First-principles data

SnGeSi4C4 (Cm), -1.2% biaxial strain in the (010) plane; DFT (r2SCAN); longest center-to-vertex distance in the Ge coordination polyhedron 2.292 Å; strain perpendicular to the (010) plane 0.979 %